First-principles data

compound; space group; functional; remark; result
monoclinic B1 Cu1 S1 Se1; Cc, no. 9; DFT-r2SCAN; signs depend on the cell's orientation; "piezoelectric strain coefficient (d31) 1.4 pC/N; piezoelectric strain coefficient (d32) -1.5 pC/N; piezoelectric strain coefficient (d33) 0.0 pC/N; piezoelectric strain coefficient (d35) 0.8 pC/N"
Y3CrPt12; P4/mmm; DFT-r2SCAN; -; volume 16.6 Å³/atom
hexagonal Au1 Sc1 Si1; P-62m, no. 189; DFT-r2SCAN; -; "interband ε2 (0.5 eV) 27; interband ε2 (0.75 eV) 23; interband ε2 (1 eV) 32; interband ε2 (1.25 eV) 29; interband ε2 (1.5 eV) 22; interband ε2 (2 eV) 18"
tetragonal Pt1 Ru2; I4/mmm, no. 139; DFT-r2SCAN; -; "colour CIELAB (L*) 91; colour CIELAB (a*) 0.00; colour CIELAB (b*) 4; colour CIELAB (C*) 4"